Simulation summary

orthorhombic C$_{4}$Nb$_{2}$TaTi (Pmmm, No. 47) was studied in r2SCAN+D3(BJ)-ATM, where its cell volume V (8 atoms) equals 87.14 Å³. tetragonal Ge$_{3}$IrLa (I4mm, No. 107) was studied in rSCAN, where its unit cell volume equals 199.9 Å³ and its number of atoms in the cell equals 10. monoclinic CsS$_{2}$Sc (C2/c, No. 15) was studied in r2SCAN+SOC, where its cell volume (Z = 4) equals 578.1 Å³. Within PBEsol, CrNiIrPt (Pmmm) is found to have a volume of the conventional unit cell of 51.63 Å³ and a number of formula units Z of 1. Within PBEsol, CaO6I2 (C2/c) is found to have a volume of the conventional unit cell of 543.8 Å³ and a number of formula units Z of 4. Within r²SCAN, rhombohedral HTi$_{3}$ (R-3m, No. 166) is found to have a unit cell volume (hexagonal axes, Z = 6) of 327.4 Å³. trigonal Al$_{2}$As$_{3}$In$_{4}$P$_{3}$ (P3m1, No. 156) was studied in SevenNet-l3i5 (machine-learned potential), where its unit-cell volume (12 atoms) equals 312.5 Å³. Within optB86b-vdW, As2Te2S (R-3m) is found to have a unit cell volume (hexagonal axes, 15 atoms) of 383.0 Å³. rhombohedral graphite (C) was studied in optB88-vdW, where its cell volume (hexagonal axes) equals 52.61 Å³ and its number of atoms in the cell equals 6. ZrTiSe4S2 (Pm) was studied in vdW-DF-cx, where its unit-cell volume equals 167.9 Å³, its number of formula units Z equals 1 and its volume per atom equals 20.99 Å³. Within RPBE, Hg2HfSe4 (I-4) is found to have a cell volume V of 462.3 Å³ and a number of formula units Z of 2. Within r²SCAN, monoclinic CoIr$_{6}$Pt (C2/m, No. 12) is found to have a cell volume of 223.8 Å³, a number of formula units Z of 2 and a volume per atom of 13.99 Å³.